Simulation summary

Calculations on TaNbPd2B2 (Amm2) with r2SCAN yield a unit cell volume of 149.0 Å³ and a number of formula units Z of 2.
Calculations on Be6S5O (P31m) with r2SCAN yield a unit cell volume (Z = 1) of 155.3 Å³.
With PBEsol, we obtain for YReFe4 (F-43m) a cell volume V (24 atoms) of 321.1 Å³.
With PBEsol, we obtain for hcp Cd (P63/mmc) a unit cell volume of 42.02 Å³ and a number of atoms in the cell of 2.
Calculations on SrCuBi (P63/mmc) with PBEsol yield a unit cell volume of 160.3 Å³ and a number of atoms in the cell of 6.
With r2SCAN, we obtain for Li2PmErSe4 (P2/m) a unit cell volume of 189.0 Å³ and a number of atoms in the cell of 8.
Calculations on Ag2Ga2SSe3 (C2) with TM yield a unit cell volume of 369.2 Å³ and a number of formula units Z of 2.
With PBE, we obtain for Cd5HgS6 (Cm) a conventional cell volume (24 atoms) of 629.9 Å³.
Calculations on TiTaB4 (Immm) with r2SCAN yield a cell volume V (Z = 2) of 105.7 Å³ and a volume per atom of 8.810 Å³.
Calculations on C10H7As3 (P-1) with r²SCAN+rVV10 yield a cell volume of 520.1 Å³ and a number of formula units Z of 2.
Calculations on ScCoC2 (P4/nmm) with HSE06 yield a volume of the unit cell (Z = 2) of 78.98 Å³.
Calculations on Y2Ag2MgGa2 (C2/m) with r2SCAN yield a unit cell volume of 296.5 Å³ and a number of formula units Z of 2.
Calculations on LaIr2Ge2 (P4/nmm) with MACE-MPA-0 (machine-learned potential) yield a volume of the conventional unit cell of 190.8 Å³ and a number of formula units Z of 2.
With r2SCAN, we obtain for HfNb6Mo2 (C2/m) a unit-cell volume (18 atoms) of 320.8 Å³ and a volume per atom of 17.82 Å³.
With r²SCANh, we obtain for BaNb6O16 (Amm2) a volume of the conventional unit cell of 601.7 Å³ and a number of formula units Z of 2.
Calculations on SrTlO6Br (P312) with r2SCAN (remark: doubtful: two programs disagree under PBEsol) yield a unit cell volume (9 atoms) of 131.8 Å³.
Calculations on Hf3Zr3ReBi2 (Amm2) with r2SCAN yield a conventional cell volume of 406.8 Å³ and a number of atoms in the cell of 18.
Calculations on CaMgSe2 (R-3m) with r2SCAN yield a unit-cell volume (hexagonal axes, 12 atoms) of 278.5 Å³.
With LDA, we obtain for Sn5C3 (P-43m) a unit cell volume (8 atoms) of 152.5 Å³.
Calculations on BeNi7Se15S (Cm) with r2SCAN yield a cell volume V of 882.7 Å³ and a number of formula units Z of 2.
Calculations on Li4CaBi2 (R-3m) with PBEsol yield a unit cell volume (hexagonal axes, Z = 3) of 472.1 Å³.
Calculations on BaGaPO (P3m1) with r2SCAN yield a conventional cell volume (Z = 1) of 87.13 Å³.
Calculations on GaAlP2 (Cm) with r²SCAN+D3(BJ) yield a conventional cell volume of 483.7 Å³ and a number of atoms in the cell of 24.
With HSE06, we obtain for MgHfIrGa (F-43m) a cell volume of 258.7 Å³ and a number of atoms in the cell of 16.
Calculations on InCuS2 (R-3m) with r2SCAN yield a conventional cell volume (hexagonal axes, 12 atoms) of 273.2 Å³.
Calculations on half-Heusler MnPdSb with PBEsol yield a cell volume (12 atoms) of 229.5 Å³.
With Stillinger-Weber (force field), we obtain for open-framework Si (Si24) (Cmcm) a volume of the conventional unit cell of 530.3 Å³, a number of atoms in the cell of 24 and a volume per atom of 22.10 Å³.
Calculations on ZrTi3N4 (I4/mmm) with PBE yield a unit-cell volume of 332.4 Å³, a number of formula units Z of 4 and a volume per atom of 10.39 Å³.
Calculations on Nb3Ta2Mo (Amm2) with r2SCAN yield a volume of the unit cell of 210.6 Å³ and a number of atoms in the cell of 12.
Calculations on HfZrGe (P4/nmm) with r²SCAN+D3(BJ)-ATM yield a cell volume (Z = 2) of 117.1 Å³.
With PET-OMat-S (machine-learned potential), we obtain for In3AlP3As (Pmm2) a unit cell volume of 205.0 Å³ and a number of formula units Z of 1.
With r2SCAN, we obtain for half-Heusler ZrRhSb a unit cell volume (Z = 4) of 249.6 Å³.